First-principles data

[DFT-r2SCAN] Ag5CuF8 (I-4): Js = 0.13 T
[DFT-r2SCAN] orthorhombic intermetallic ScMnAl (Amm2): Js = 0.32 T, Fermi-level spin polarization = 1 %
[r2SCAN+rVV10] monoclinic KPb2NpBr8 (potassium lead neptunium bromide) (P2/m): Js = 0.11 T
[DFT-r2SCAN] cubic Cu3FeSe4 (copper iron selenide) (P-43m): Js = 0.21 T, Fermi-level spin polarization = 94 %
[r2SCAN+U] trigonal TlMgNpBr6 (thallium magnesium neptunium bromide) (P-31c): Js = 0.14 T
[r2SCAN+U] trigonal LiTlNpF6 (lithium thallium neptunium fluoride) (P-31c): Js = 0.21 T
[r2SCAN+U+rVV10] (NH4)2V3O8 (P4bm): Js = 0.054 T
[DFT-r2SCAN] tetragonal La2Y4Sn3O2 (lanthanum yttrium tin oxide) (I4/mmm): Js = 0.051 T, Fermi-level spin polarization = 22 %
[DFT-r2SCAN] orthorhombic CoSeS (Pmn21): Js = 0.24 T, Fermi-level spin polarization = 100 %
[DFT-r2SCAN] monoclinic Am2O2(SO4) (C2/c): Js = 1.21 T, Fermi-level spin polarization = 100 %
[DFT-r2SCAN] hexagonal Gd2CI (P63/mmc): Js = 1.83 T, Fermi-level spin polarization = -31 %
[r2SCAN+rVV10] TlPuCl6 (R-3): Js = 0.14 T
[r2SCAN+rVV10] orthorhombic Ba2MnS4 (barium manganese sulfide) (Pnma): Js = 0.20 T, Fermi-level spin polarization = 100 %
[DFT-r2SCAN] rhombohedral LiTlRu2O8 (lithium thallium ruthenium oxide) (R-3): Js = 0.13 T, Fermi-level spin polarization = 100 %
[DFT-r2SCAN] hexagonal intermetallic Sc2CrFe3 (P63/mmc): Js = 0.37 T, Fermi-level spin polarization = -2 %
[DFT-r2SCAN] orthorhombic intermetallic La2CoCuAu (Cmcm): Js = 0.10 T, Fermi-level spin polarization = -26 %